r2SCAN run on tetragonal Hf2Ni2Ag (P4/mbm) finished: shortest Ni–Ni bond length = 2.52 angstrom, dNN(Hf–Ni) = 2.61 angstrom, dNN(Ni–Ag) = 2.79 angstrom
r2SCAN run on YPd2Sb2 (P4/nmm) finished: dNN(Pd–Sb) = 2.56 angstrom, dNN(Y–Sb) = 3.27 angstrom
r2SCAN run on fcc Cs finished: shortest Cs–Cs bond length = 5.60 angstrom
r2SCAN run on tetragonal Ti5GeSi2 (I4/mcm) finished: shortest Si–Si bond length = 2.41 angstrom, dNN(Ti–Si) = 2.56 angstrom, dNN(Ti–Ge) = 2.71 angstrom
r2SCAN run on Na8Ga2O7 (P21/c) finished: dNN(Ga–O) = 1.84 angstrom, dNN(Na–O) = 2.20 angstrom
r2SCAN run on tetragonal ScTiNi14 (P4/mmm) finished: shortest Ni–Ni bond length = 2.44 angstrom, dNN(Sc–Ni) = 2.51 angstrom, dNN(Ti–Ni) = 2.51 angstrom
r2SCAN run on monoclinic LiSn2F5 (Cc) finished: dNN(Li–F) = 1.96 angstrom, dNN(Sn–F) = 2.06 angstrom
r²SCAN+rVV10 run on CsSnAs (C2/m) finished: dNN(Sn–As) = 2.68 angstrom, dNN(Cs–As) = 3.70 angstrom
r2SCAN run on triclinic RbHIF7 (P-1) finished: dNN(H–F) = 1.00 angstrom, dNN(I–F) = 1.87 angstrom, dNN(Rb–F) = 2.80 angstrom
r2SCAN run on ScCu4ZnAl2 (R-3m) finished: dNN(Cu–Zn) = 2.42 angstrom, dNN(Cu–Al) = 2.49 angstrom, dNN(Sc–Cu) = 2.73 angstrom
r²SCAN+rVV10 run on rhombohedral Ba3AgUS6 (R-3c) finished: dNN(U–S) = 2.61 angstrom, dNN(Ag–S) = 2.87 angstrom, dNN(Ba–S) = 3.15 angstrom
r2SCAN run on tetragonal YRuSi3 (I4mm) finished: dNN(Ru–Si) = 2.31 angstrom, dNN(Y–Si) = 3.02 angstrom
r2SCAN run on cubic Rb4Pa3UO12 (Im-3m) finished: dNN(U–O) = 2.17 angstrom, dNN(Pa–O) = 2.18 angstrom, dNN(Rb–O) = 3.09 angstrom
r2SCAN run on tetragonal SmRh2B2C (I4/mmm) finished: dNN(B–C) = 1.50 angstrom, dNN(Rh–B) = 2.19 angstrom, dNN(Sm–C) = 2.70 angstrom
r²SCAN+rVV10 run on triclinic C14H15N3O3 (P-1) finished: dNN(H–O) = 0.97 angstrom, dNN(H–N) = 1.03 angstrom, dNN(C–H) = 1.08 angstrom, dNN(C–O) = 1.24 angstrom, dNN(C–N) = 1.30 angstrom, shortest C–C bond length = 1.38 angstrom
r2SCAN run on monoclinic Y2Ni2Al (C2/c) finished: shortest Ni–Ni bond length = 2.46 angstrom, dNN(Ni–Al) = 2.53 angstrom, dNN(Y–Ni) = 2.85 angstrom